Ba2CaTcO6 [I4/m] | DFT-PBEsol | unit cell volume 284.8 Å³ | number of formula units Z 2
Sr2Ca4Bi2MgSiO6 [Cmcm] | DFT-r2SCAN | unit-cell volume 1274 Å³ | number of formula units Z 4